Task: estimate the r2SCAN + spin-orbit coupling result for n-type conduction in bismuth copper zirconium sulfide (BiCuZrS4) [Imma, No. 74] (remark: The undoped crystal's own electrons and holes change the coefficient by 10 μV/K or more up to 10¹⁸ per cm³ at 600 K and up to 10¹⁹ at 900 K, and the second set's often at heavier doping and lower temperature too. Those values hang on the gap, and on giving electrons and holes the same relaxation time. r2SCAN usually makes a gap too narrow. HSE06 gives these bands a gap of 0.87 eV).
Answer: highest power factor over relaxation time (300 K) 4.9 ×10¹⁰ W/(m K² s), highest power factor over relaxation time (600 K) 13 ×10¹⁰ W/(m K² s) and highest power factor over relaxation time (900 K) 22 ×10¹⁰ W/(m K² s)

Q: What does HSE give for lanthanum nickel germanide (La3Ni2Ge2) [Immm, No. 71] (remark: doubtful: it includes the strain energy of another functional's geometry)?
A: The energy of formation is -0.7 eV/atom.

Task: estimate the r²SCAN result for Ni3Co3GeSi5 [Pmm2, No. 25] ((001)-plane biaxial strain: -0.5%).
Answer: net moment 0.1 μB/atom

Q: What does HSE give for titanium cobalt arsenide (TiCoAs) [Pnma, No. 62]?
A: The calculated band gap is 0.0 eV.

Q: What does r2SCAN + spin-orbit coupling give for KCs3Te2O8 [P-3m1, No. 164]?
A: The valence spin splitting is 0.00 meV, the valence spin splitting coefficient α is 0.00 eV Å, the conduction spin splitting is 0.00 meV and the conduction spin splitting coefficient α is 0.00 eV Å.

Task: estimate the r²SCAN result for vanadium tungsten boride (V2WB6) [P6/mmm, No. 191].
Answer: nearest neighbours (B–B) 1.70 Å, nearest neighbours (V–B) 2.32 Å and nearest neighbours (W–B) 2.34 Å

Q: What does r2SCAN+rVV10 give for C12H4Cl8CrN2 [C2/c]?
A: The field gradient Vzz (Cr) is 4.62 ×10²¹ V/m², the field gradient's asymmetry (Cr) is 0.97, the quadrupole coupling size (Cr) is 16.8 MHz, the highest NQR line (Cr) is 9.61 MHz, the field gradient Vzz (N) is -2.12 ×10²¹ V/m² and the field gradient's asymmetry (N) is 0.65.

Task: estimate the r²SCAN result for silver palladium fluoride (Ag2PdF5) [C2/c, No. 15].
Answer: nearest neighbours (Pd–F) 1.96 Å and nearest neighbours (Ag–F) 2.38 Å

Task: estimate the r2SCAN with HSE06 band edges result for a tungsten dopant on a vanadium site (W_{V}) in iridium vanadium oxide (IrV3O9) [C2/c, No. 15] (Wyckoff site 8f, x = 0.12, y = 0.1, z = 0.18) (remark: further charges may be stable).
Answer: zero phonon line (hole capture at charge 0) 1.27 eV, relaxation energy (hole capture at charge 0) 0.22 eV, mean phonon energy (hole capture at charge 0) 80 meV, lower bound on the Huang Rhys factor (hole capture at charge 0) 2.8, classical barrier to nonradiative capture (hole capture at charge 0) 1.24 eV and emission peak if radiative (hole capture at charge 0) 1.05 eV

Q: What does HSE give for the Y-Ir-Ni compound Y2IrNi3 [R-3m, No. 166]?
A: The density of states within about 0.4 eV of the Fermi level is 0.580 states/eV per atom.

Q: What does r²SCAN give for zirconium rhodium silicide (Zr3Rh4Si4) [Immm, No. 71]?
A: The absorption of a small sphere in water (400 to 700 nm) is 13 μm²/μm³ and the absorption of a small sphere in water (700 to 1350 nm) is 4.7 μm²/μm³.

Task: estimate the r2SCAN+rVV10 result for C16H7CuN9 [P-1].
Answer: field gradient Vzz (Cu) -14.7 ×10²¹ V/m², field gradient's asymmetry (Cu) 0.02, quadrupole coupling size (Cu) 78.1 MHz and highest NQR line (Cu) 39.0 MHz

Q: What does r²SCAN give for CrPtZn2 [Fm-3m]?
A: The calculated band gap with spin-orbit coupling is 0.00 eV.

Task: estimate the r²SCAN result for LaCa2SbO6 [Pc, No. 7].
Answer: powder d 1.66 pm/V, largest d with pump and harmonic polarised alike 2.31 pm/V and Miller ratio 0.075 pm/V

Q: What does r²SCAN give for the (111) surface of YCo2Al10 [Cmcm] (ending in YAl over Al)?
A: The work function is 3.8 eV.

Task: estimate the SCAN+rVV10 result for the W-Pt-Ru compound WPtRu [P4/nmm, No. 129].
Answer: density of states within about 0.2 eV of the Fermi level 0.548 states/eV per atom